First-principles data

crystal & symmetry & theory & result \\
\hline
Fe5Co3 & Cmmm & r2SCAN & imaginary part of the dielectric constant due to interband transitions at 3 eV 18; imaginary part of the dielectric constant due to interband transitions at 5 eV 5.4 \\
AlAgSc & P6_3/mmc & r2SCAN & imaginary part of the dielectric constant due to interband transitions at 0.5 eV 10; imaginary part of the dielectric constant due to interband transitions at 0.75 eV 4.6; imaginary part of the dielectric constant due to interband transitions at 1 eV 29; imaginary part of the dielectric constant due to interband transitions at 1.25 eV 26; imaginary part of the dielectric constant due to interband transitions at 1.5 eV 25; imaginary part of the dielectric constant due to interband transitions at 2 eV 10 \\
AuSb2As & R-3m & r2SCAN & imaginary part of the dielectric constant due to interband transitions at 0.5 eV 98; imaginary part of the dielectric constant due to interband transitions at 0.75 eV 85; imaginary part of the dielectric constant due to interband transitions at 1 eV 84; imaginary part of the dielectric constant due to interband transitions at 1.25 eV 64; imaginary part of the dielectric constant due to interband transitions at 1.5 eV 31; imaginary part of the dielectric constant due to interband transitions at 2 eV 16 \\
Al3Ag2Ba & C2/m & r2SCAN & imaginary part of the dielectric constant due to interband transitions at 3 eV 12; imaginary part of the dielectric constant due to interband transitions at 5 eV 3.1 \\
Ga2NbTi3N2 & P3m1 & r2SCAN & imaginary part of the dielectric constant due to interband transitions at 0.5 eV 51; imaginary part of the dielectric constant due to interband transitions at 0.75 eV 29; imaginary part of the dielectric constant due to interband transitions at 1 eV 31; imaginary part of the dielectric constant due to interband transitions at 1.25 eV 29; imaginary part of the dielectric constant due to interband transitions at 1.5 eV 22; imaginary part of the dielectric constant due to interband transitions at 2 eV 22 \\
PtRb3P2 & C2/c & r²SCAN+rVV10 & imaginary part of the dielectric constant due to interband transitions at 3 eV 4.0; imaginary part of the dielectric constant due to interband transitions at 5 eV 4.3 \\
Nb6Ta5Hf & Immm & r2SCAN & imaginary part of the dielectric constant due to interband transitions at 0.5 eV 95; imaginary part of the dielectric constant due to interband transitions at 0.75 eV 29; imaginary part of the dielectric constant due to interband transitions at 1 eV 17; imaginary part of the dielectric constant due to interband transitions at 1.25 eV 14; imaginary part of the dielectric constant due to interband transitions at 1.5 eV 12; imaginary part of the dielectric constant due to interband transitions at 2 eV 8.9 \\
Pd3Mg5 & P-62m & r2SCAN & imaginary part of the dielectric constant due to interband transitions at 0.5 eV 50; imaginary part of the dielectric constant due to interband transitions at 0.75 eV 27; imaginary part of the dielectric constant due to interband transitions at 1 eV 27; imaginary part of the dielectric constant due to interband transitions at 1.25 eV 24; imaginary part of the dielectric constant due to interband transitions at 1.5 eV 13; imaginary part of the dielectric constant due to interband transitions at 2 eV 9.8 \\
Ir3Rh3V2 & Pm & r2SCAN & imaginary part of the dielectric constant due to interband transitions at 3 eV 32; imaginary part of the dielectric constant due to interband transitions at 5 eV 8.8 \\
Ir3Nd2Ge5 & Ibam & r2SCAN & imaginary part of the dielectric constant due to interband transitions at 0.5 eV 61; imaginary part of the dielectric constant due to interband transitions at 0.75 eV 31; imaginary part of the dielectric constant due to interband transitions at 1 eV 21; imaginary part of the dielectric constant due to interband transitions at 1.25 eV 21; imaginary part of the dielectric constant due to interband transitions at 1.5 eV 19; imaginary part of the dielectric constant due to interband transitions at 2 eV 14 \\
Ga2Rh2CaB & P4/mmm & r2SCAN & imaginary part of the dielectric constant due to interband transitions at 0.5 eV 25; imaginary part of the dielectric constant due to interband transitions at 0.75 eV 34; imaginary part of the dielectric constant due to interband transitions at 1 eV 37; imaginary part of the dielectric constant due to interband transitions at 1.25 eV 22; imaginary part of the dielectric constant due to interband transitions at 1.5 eV 21; imaginary part of the dielectric constant due to interband transitions at 2 eV 10 \\
RuSc3Si3 & C2/m & r2SCAN & imaginary part of the dielectric constant due to interband transitions at 3 eV 14; imaginary part of the dielectric constant due to interband transitions at 5 eV 9.6 \\
Sr5Ge2Si & I4/mcm & r2SCAN & imaginary part of the dielectric constant due to interband transitions at 0.5 eV 3.9; imaginary part of the dielectric constant due to interband transitions at 0.75 eV 5.8; imaginary part of the dielectric constant due to interband transitions at 1 eV 6.3; imaginary part of the dielectric constant due to interband transitions at 1.25 eV 7.3; imaginary part of the dielectric constant due to interband transitions at 1.5 eV 11; imaginary part of the dielectric constant due to interband transitions at 2 eV 12 \\
AgPd2La & Pmmn & r2SCAN & imaginary part of the dielectric constant due to interband transitions at 0.5 eV 44; imaginary part of the dielectric constant due to interband transitions at 0.75 eV 33; imaginary part of the dielectric constant due to interband transitions at 1 eV 26; imaginary part of the dielectric constant due to interband transitions at 1.25 eV 20; imaginary part of the dielectric constant due to interband transitions at 1.5 eV 16; imaginary part of the dielectric constant due to interband transitions at 2 eV 13 \\
Tm2Pt & Pnma & r2SCAN & imaginary part of the dielectric constant due to interband transitions at 0.5 eV 74; imaginary part of the dielectric constant due to interband transitions at 0.75 eV 39; imaginary part of the dielectric constant due to interband transitions at 1 eV 22; imaginary part of the dielectric constant due to interband transitions at 1.25 eV 15; imaginary part of the dielectric constant due to interband transitions at 1.5 eV 13; imaginary part of the dielectric constant due to interband transitions at 2 eV 18 \\
PdNbP2 & Pnma & r2SCAN & imaginary part of the dielectric constant due to interband transitions at 0.5 eV 42; imaginary part of the dielectric constant due to interband transitions at 0.75 eV 32; imaginary part of the dielectric constant due to interband transitions at 1 eV 33; imaginary part of the dielectric constant due to interband transitions at 1.25 eV 32; imaginary part of the dielectric constant due to interband transitions at 1.5 eV 29; imaginary part of the dielectric constant due to interband transitions at 2 eV 19 \\
Ga2AgPtCa & P4/nmm & r2SCAN & imaginary part of the dielectric constant due to interband transitions at 0.5 eV 70; imaginary part of the dielectric constant due to interband transitions at 0.75 eV 45; imaginary part of the dielectric constant due to interband transitions at 1 eV 46; imaginary part of the dielectric constant due to interband transitions at 1.25 eV 29; imaginary part of the dielectric constant due to interband transitions at 1.5 eV 18; imaginary part of the dielectric constant due to interband transitions at 2 eV 12 \\
Al6Pd4La & P-6m2 & r2SCAN & imaginary part of the dielectric constant due to interband transitions at 0.5 eV 80; imaginary part of the dielectric constant due to interband transitions at 0.75 eV 69; imaginary part of the dielectric constant due to interband transitions at 1 eV 35; imaginary part of the dielectric constant due to interband transitions at 1.25 eV 29; imaginary part of the dielectric constant due to interband transitions at 1.5 eV 18; imaginary part of the dielectric constant due to interband transitions at 2 eV 16 \\
AlMoB4 & Immm & r2SCAN & imaginary part of the dielectric constant due to interband transitions at 3 eV 11; imaginary part of the dielectric constant due to interband transitions at 5 eV 12 \\
HgAgGd2 & Fm-3m & r2SCAN & imaginary part of the dielectric constant due to interband transitions at 3 eV 7.9; imaginary part of the dielectric constant due to interband transitions at 5 eV 5.1 \\
Sn4ZnPd3Sr2 & P-4m2 & r2SCAN & imaginary part of the dielectric constant due to interband transitions at 0.5 eV 48; imaginary part of the dielectric constant due to interband transitions at 0.75 eV 34; imaginary part of the dielectric constant due to interband transitions at 1 eV 28; imaginary part of the dielectric constant due to interband transitions at 1.25 eV 20; imaginary part of the dielectric constant due to interband transitions at 1.5 eV 16; imaginary part of the dielectric constant due to interband transitions at 2 eV 11 \\
Al2PtPd & Fm-3m & r2SCAN & imaginary part of the dielectric constant due to interband transitions at 0.5 eV 37; imaginary part of the dielectric constant due to interband transitions at 0.75 eV 11; imaginary part of the dielectric constant due to interband transitions at 1 eV 4.4; imaginary part of the dielectric constant due to interband transitions at 1.25 eV 1.9; imaginary part of the dielectric constant due to interband transitions at 1.5 eV 0.97; imaginary part of the dielectric constant due to interband transitions at 2 eV 1.8 \\
CuAgO2 & C2/m & r2SCAN & imaginary part of the dielectric constant due to interband transitions at 0.5 eV 13; imaginary part of the dielectric constant due to interband transitions at 0.75 eV 14; imaginary part of the dielectric constant due to interband transitions at 1 eV 18; imaginary part of the dielectric constant due to interband transitions at 1.25 eV 9.2; imaginary part of the dielectric constant due to interband transitions at 1.5 eV 12; imaginary part of the dielectric constant due to interband transitions at 2 eV 7.7 \\
SnHoGe & Cmcm & r2SCAN & imaginary part of the dielectric constant due to interband transitions at 3 eV 17; imaginary part of the dielectric constant due to interband transitions at 5 eV 9.3 \\
In5Pt6B2 & P-62m & r2SCAN & imaginary part of the dielectric constant due to interband transitions at 0.5 eV 42; imaginary part of the dielectric constant due to interband transitions at 0.75 eV 34; imaginary part of the dielectric constant due to interband transitions at 1 eV 26; imaginary part of the dielectric constant due to interband transitions at 1.25 eV 29; imaginary part of the dielectric constant due to interband transitions at 1.5 eV 23; imaginary part of the dielectric constant due to interband transitions at 2 eV 15 \\
GaMoB & Cmcm & r2SCAN & imaginary part of the dielectric constant due to interband transitions at 3 eV 24; imaginary part of the dielectric constant due to interband transitions at 5 eV 19 \\
IrRh2 & Immm & r2SCAN & imaginary part of the dielectric constant due to interband transitions at 3 eV 16; imaginary part of the dielectric constant due to interband transitions at 5 eV 3.9 \\
GaZn3Rh4 & P4/mmm & r2SCAN & imaginary part of the dielectric constant due to interband transitions at 3 eV 12; imaginary part of the dielectric constant due to interband transitions at 5 eV 3.9 \\
Sn5Ga2Au4 & C2/m & r2SCAN & imaginary part of the dielectric constant due to interband transitions at 3 eV 8.2; imaginary part of the dielectric constant due to interband transitions at 5 eV 3.3 \\
InAuEu & Pnma & r2SCAN & imaginary part of the dielectric constant due to interband transitions at 0.5 eV 79; imaginary part of the dielectric constant due to interband transitions at 0.75 eV 53; imaginary part of the dielectric constant due to interband transitions at 1 eV 42; imaginary part of the dielectric constant due to interband transitions at 1.25 eV 29; imaginary part of the dielectric constant due to interband transitions at 1.5 eV 20; imaginary part of the dielectric constant due to interband transitions at 2 eV 15 \\
Mn3Ge & Pm-3n & r2SCAN & imaginary part of the dielectric constant due to interband transitions at 3 eV 15; imaginary part of the dielectric constant due to interband transitions at 5 eV 9.9 \\
Mo3Nb & P4/mmm & r2SCAN & imaginary part of the dielectric constant due to interband transitions at 3 eV 19; imaginary part of the dielectric constant due to interband transitions at 5 eV 20 \\